According to DFT (r2SCAN), the neutral Ta self-interstitial (Ta<sub>i</sub>) in trigonal NaBa<sub>2</sub>Ta<sub>3</sub>O<sub>9</sub> (P-3m1) (simulation box of 30 atoms) has a density of states within about 0.4 eV of the Fermi level of 0.223 states/eV per atom.